ordered Hf0.5Zr0.5O2 in I4_1/a, -0.5% isotropic strain within the (001) plane
functional: MACE-MPA-0 (machine-learned potential)
average volume per atom: 11 Å^3/atom

Ag2ZnGeS4 in I-42m
functional: PBEsol
average volume per atom: 21 Å^3/atom

Ga4AlInN6 in Cmmm, +1.6% uniaxial strain parallel to [001]
functional: r2SCAN
elastic strain energy: 1.790 meV atom⁻¹
σ (uniaxial, tension positive): 3.575 GPa

TiTa3Se6 in P6_322
functional: r2SCAN
ρ × λ (worst axis): 192 ×10⁻¹⁶ Ω m²
spin polarisation of the current: 24 %

AgZn5Al2 in Pbam
functional: r2SCAN
Drude plasma energy ħΩ_p: 9.33 eV
Fermi velocity vF (rms): 13.1 ×10⁵ m/s
ρ·λ: 7.75 ×10⁻¹⁶ Ω m²
lowest plasma frequency ωp: 7.99 eV
max. plasma freq.: 10.17 eV
electrical resistivity times electron mean free path (ρ·λ) for transport along the best axis: 6.84 ×10⁻¹⁶ Ω m²

Cd3Se2Te in C222
functional: LC-ωPBE
computed band-gap energy: 5.7 eV

Ca5Zr3F22 in P2_12_12, T = 300 K
functional: r2SCAN
upper cut-off frequency enclosing 50% of the integrated spectral thermal conductivity κ(ω): 50 cm⁻¹
upper cut-off frequency enclosing 90% of the integrated spectral thermal conductivity κ(ω): 181 cm⁻¹

indium sulfide in I4_1md
functional: r2SCAN+rVV10
Vzz at the In nucleus: -10.6 ×10²¹ V/m²
EFG asymmetry parameter η at the In site: 0.63
modulus of the indium nuclear quadrupole coupling e²Qq/h: 197 MHz
frequency of the uppermost In NQR line: 31.8 MHz

Mg4Pt15Sn in P4/mmm
functional: r2SCAN
width of the hyperbolic region: 0.00 eV
mean interband ε″ (800–2500 nm): 41

Sc2S in P4/nmm
functional: r2SCAN
compression modulus: 79 GPa

Al3O3N in R-3m
functional: r2SCAN shifted to the HSE06 gap
lowest photon energy with direct absorption coefficient α_dir ≥ 1 μm⁻¹: 5.92 eV
computed absorption onset relative to the band gap: 0.06 eV
lowest photon energy with direct absorption coefficient α_dir ≥ 10 μm⁻¹: 7.51 eV
direct absorption coefficient at 589 nm: 0.00 per μm
ideal PCE at 0.5 μm absorber thickness (direct transitions only): 0.0 %

C6H20CuNiO16 in P-1
functional: HSE06
computed band-gap energy: 4.6 eV

RbInI4 in R3c
functional: r2SCAN+rVV10
mh (∥ ab): 4.0 mₑ
mh* (∥ c): 4.3 mₑ

Y2ZrC3 in P-3m1
functional: AM05
remark: doubtful: it includes the strain energy of another functional's geometry
formation energy per atom: -0.3 eV per atom

MnNi2CuN in P4/mmm
functional: r2SCAN
modulus of the nickel nuclear quadrupole coupling e²Qq/h: 10.4 MHz
frequency of the uppermost Ni NQR line: 5.60 MHz
Vzz at the Cu nucleus: -2.62 ×10²¹ V/m²
EFG asymmetry parameter η at the Cu site: 0.00
modulus of the copper nuclear quadrupole coupling e²Qq/h: 13.9 MHz
frequency of the uppermost Cu NQR line: 6.96 MHz

Ir3Co(11-20) slab in R-3m, slab thickness = 4.0 Å
functional: r2SCAN
net magnetic moment μ: 0.6 μB per atom

Sc2GeN in R-3m, neutral germanium-on-nitrogen antisite defect, 28-atom supercell, elemental reference states
functional: TM
remark: doubtful: it includes the strain energy of another functional's geometry
formation energy: 4.7 eV

Sc2ZrN3, thin (001)-oriented layer, thickness ≈ 10 Å, indexed as {110} in the underlying cubic cell, Al substituted for the outermost Sc
functional: HISS
D(E) averaged from about 0.2 eV below to about 0.2 eV above EF: 0.289 states/eV per atom

Sr2GeS4 in P2_1/m
functional: r2SCAN+rVV10
formation energy per atom: -1.7 eV per atom

IGZO in P2/m, complex formed by the hydrogen interstitial and a gallium-site vacancy, ordered alloy
functional: r2SCAN
remark: the host may rearrange around v_Ga–H_i(+1); the host may rearrange around v_Ga(0); v_Ga can rearrange into a lower defect
binding energy (positive means attraction) for V_Ga^{0} + H_i^{+1} → (V_Ga-H_i)^{+1}: 1.63 eV

Y3ScO6 in Ia-3, Y migration by the interstitial mechanism, charge: 3, path: the easiest
functional: r2SCAN on a learned potential's paths
activation barrier for hopping: 1.54 eV

Ni8Ge2As in C2/m
functional: r2SCAN
Vzz at the Ge nucleus: 4.36 ×10²¹ V/m²
EFG asymmetry parameter η at the Ge site: 0.11
modulus of the germanium nuclear quadrupole coupling e²Qq/h: 20.6 MHz
frequency of the uppermost Ge NQR line: 3.44 MHz
Vzz at the As nucleus: -5.96 ×10²¹ V/m²
EFG asymmetry parameter η at the As site: 0.24

HfTi3Mn2 in P4/mmm
functional: r2SCAN
compression modulus: 76 GPa

Li3LuAs2 in P-3m1
functional: HSE06
average volume per atom: 17 Å^3/atom

barium metasilicate in P2_12_12_1, silicon-site vacancy, growth conditions giving the lowest defect formation energy
functional: r2SCAN with HSE06 band edges
defect formation energy ΔHD,q (q = +2, EF = EV): 1.84 eV
defect formation energy ΔHD,q (q = +1, EF = EV): 2.81 eV
defect formation energy ΔHD,q (q = 0, EF = EV): 4.55 eV
defect formation energy ΔHD,q (q = -1, EF = EV): 6.86 eV
defect formation energy ΔHD,q (q = -2, EF = EV): 10.16 eV
defect formation energy ΔHD,q (q = -3, EF = EV): 14.51 eV

Al2Si2P3Br3 in P31m, freestanding sheet, 3L
functional: HSE06+D3
cleaving energy: 0.2 J/m²

SrLaCo2N2 in P-4m2
functional: r2SCAN
remark: doubtful: a missing or small moment may come from starting with too little spin, or none
mass density: 6.317 g cm⁻³
mean nearest-neighbour distance: 2.062 angstrom
a: 3.560 angstrom
c-axis lattice parameter: 7.726 angstrom
mean distance between the cobalt site and the 2 closest atoms: 1.780 angstrom

LiCu2NbSe4 in P-42m, temperature: 300
functional: Boltzmann equation in PET-MAD, on a structure that the potential relaxed and DFT didn't
direction-averaged lattice thermal conductivity at 300 K from the phonon BTE with a machine-learning interatomic potential: 5.88 W m⁻¹ K⁻¹
κL along the highest-κL direction (BTE, MLIP, 300 K): 7.10 W m⁻¹ K⁻¹
smallest eigenvalue of κ_lat (ML potential, phonon BTE, T = 300 K): 3.45 W m⁻¹ K⁻¹
lattice thermal conductivity anisotropy ratio κ_max/κ_min at 300 K (BTE, machine-learned potential): 2.06
mean lattice contribution to the thermal conductivity at 300 K with all elements monoisotopic (Boltzmann equation, machine-learnt potential): 6.00 W m⁻¹ K⁻¹
mean relative phonon linewidth at 300 K (BTE, machine-learning potential): 2.42 %

amorphous O62.5Al25Hf12.5, cadmium-on-hafnium substitution, avg. over sites
functional: HSE06
remark: this method missed its lab check; a learned potential made the glass; only 3 of 6 sites gave a value
vertical charge transition level above the VBM, charge -2 to -1: 0.33 eV
vertical CTL (-2 → -1) depth from the CBM: 5.46 eV

Y5Ni6 in Cmmm
functional: r2SCAN
ħω_p (intraband, unscreened): 3.31 eV
minimum principal-axis bare plasma energy ħω_p,min: 2.09 eV
lowest volume plasmon energy Ep: 9.01 eV
Q_LSP (−ε′/ε″) at 633 nm: 0.25
solar absorptivity of the opaque material: 39 %
T_vis of a 10 nm film: 22 %

HgCd2S2Te in P3m1
functional: PET-OMAD-S (machine-learned potential)
average volume per atom: 28 Å^3/atom

BaIr2GaSn in P4/nmm, (100) surface, 6.6 Å film
functional: HSE06
vacuum work function: 3.5 eV